crystal & symmetry & case & functional & remark & result \\
\hline
Ge2TeS6 & P21/c & - & r²SCAN+rVV10 & - & net spin moment 0.00 μ_B/atom \\
L10 NiFe & P4/mmm & +3.6% shear strain between [001] and [100] & HISS & without LO-TO splitting & top zone-centre optical mode 287 1/cm \\
CuAu(101) on MoO3(100) (molybdite structure) & - & - & r²SCAN+rVV10 & this method failed a lab check: a work of adhesion's change between two substrates & ideal work of separation 0.60 J m-2; work of adhesion Wad (at most 2γ_metal) 0.60 J m-2; angle of contact 125 deg \\
TiCsBr4 & C2/c, no. 15 & - & r²SCAN+U+rVV10 & - & Ti local moment 0.88 Bohr magnetons \\
ilmenite-type sodium metaniobate & R-3, no. 148 & - & DFT (r2SCAN) & - & elastic tensor component C11 214 GPa; elastic tensor component C12 104 GPa; elastic tensor component C13 32.5 GPa; elastic tensor component C33 102 GPa; elastic tensor component C44 31.1 GPa; elastic tensor component C14 5.8 GPa \\
GeSe2 & Fdd2 & - & r²SCAN+rVV10 & - & electron effective mass along the a axis 1.2 m_0; effective electron mass in the b direction 1.7 m_0; c-axis electron effective mass 2.4 m_0 \\
MoRuIrO6 & P3m1 & +1% biaxial strain in the (0001) plane & DFT (PBEsol) & - & min. optical phonon freq. at Γ (imag. as negative) 144.7 1/cm \\
InCeRa3S6 & R-3c, no. 167 & - & r²SCAN+rVV10 & - & E_above_hull 0.0 meV/atom; cohesion energy 4.84 eV atom⁻¹; mass per unit volume 5.93 g/cm3; formation enthalpy with spin-orbit coupling -2.065 eV atom⁻¹ \\
Sr3Ca3Au4 & Amm2 & (010) surface, ending in half a plane of Ca over Sr & DFT (r2SCAN) & - & direction-averaged surface stress (tensile positive) 0.6 N/m \\
SmMnSe2O6Cl & P-1, no. 2 & T/K = 300 & r²SCAN+U & - & intragrain lattice thermal conductivity along a for a grain size of 100 nm 1.4 W/m·K; lattice thermal conductivity κL of an individual 100 nm crystallite along the b axis 1.2 W/m·K; lattice contribution to the thermal conductivity along c within one grain of size 100 nm 1.3 W/m·K \\
C7H13Cl2N3O2 & P21, no. 4 & - & r²SCAN+rVV10 & - & conduction-band density-of-states effective mass 5.2 m_0; Nc at room temperature 3e+20 cm^-3; energy offset of the second conduction band from the first 0.11 eV; hole effective mass mh* 13 m_0; hole DOS mass mdh 11 m_0; valence band effective density of states Nv at room temperature 8.6e+20 cm^-3 \\
GaIr2Y3 & P4/mmm, no. 123 & - & DFT (r2SCAN) & - & incompressibility 106 GPa \\
Mn2Pt6B & Fm-3m & - & DFT (r2SCAN) & - & volume per atom 14.6 Å3/atom \\
CuAl5Te8 & C2 & - & r²SCAN+rVV10 shifted to the HSE06 gap & - & long-wavelength limit of the optical refractive index n∞ 2.76; optical permittivity ε_opt 7.63; index of refraction at 589 nm 3.09; long-wavelength birefringence 0.012; refractive-index anisotropy at 589 nm 0.052; direct optical absorption onset E_onset at 1 μm⁻¹ 2.22 eV \\
SrPdSi & P21/c & - & DFT (r2SCAN) & - & real part ε1 of the complex permittivity for 633 nm light -3.5; imaginary part of the dielectric constant at a wavelength of 633 nm 16 \\
InCaBaN & Cmcm, no. 63 & - & r²SCAN+rVV10 & - & Ba 5d PDOS at EF (states/eV/Ba atom) 0.25; Ca 3d PDOS at EF (states/eV/Ca atom) 0.051; In 5s PDOS at EF (states/eV/In atom) 0.014; In 5p PDOS at EF (states/eV/In atom) 0.78; N 2p PDOS at EF (states/eV/N atom) 0.17 \\
VPd3/4H-SiC (0001) metal-semiconductor junction & - & - & r²SCAN with HSE06 band edges & this method failed its lab check & n-type barrier height 1.63 eV; p-type barrier height 1.51 eV \\
AsSeI & P-1, no. 2 & in the unit cell of AsSI & DFT (LDA) & - & effective mass of electrons 0.30 m_0 \\
WCs2Cl2F4 & C2/m, no. 12 & - & hybrid DFT (HSE06) & - & calculated smallest direct band-gap energy Eg,dir 2.51 eV \\
SrHPO3·H2O & P21/c, no. 14 & - & r²SCAN+rVV10 & - & shear modulus of elasticity 11.3 GPa; Young's modulus (Y) 31.3 GPa; Poisson's ratio 0.38; mass per unit volume 3.05 g/cm3; bulk modulus B 41.3 GPa; universal anisotropy factor AU 23 \\
In3Pd4Ti & P4/mmm, no. 123 & - & DFT (r2SCAN) & - & unscreened Drude plasma energy 4.42 eV; minimum unscreened ħω_p over polarizations 3.86 eV; first (lowest) plasmon energy 12.07 eV; αs (opaque sample) 42 %; luminous transmittance T_lum for a 10 nm thin film 19 %; hyperbolic spectral bandwidth Δ(ħω) 0.00 eV \\
CaAgZn2Ga2 & P-3m1 & - & DFT (r2SCAN) & - & hyperbolic spectral bandwidth Δ(ħω) 0.00 eV; mean imaginary dielectric constant ε₂ due to interband transitions at wavelengths of 800 to 2500 nm 29 \\
V2SiO4 & Fd-3m & - & GW (G0W0@r²SCAN) & - & calculated Eg 2.38 eV \\
NiBa2Ge2 & P-1, no. 2 & (001) surface plane, NSP calculation & DFT (r2SCAN) & - & specific surface energy 0.25 J m-2 \\